C18H10CuN4O4 [P-1] by r2SCAN+rVV10 -> total spin moment 0.00 μB per formula unit
hexagonal LaAuIn [P$\bar{6}$2m, hexagonal] by r²SCAN -> total spin moment 0.00 μB per formula unit
B2 TiCo by r²SCAN -> total spin moment 0.89 μB per formula unit
monoclinic C$_{2}$O$_{4}$N$_{4}$S$_{3}$ [C2/c, monoclinic] by HSE06+D3 -> total spin moment 0.00 μB per formula unit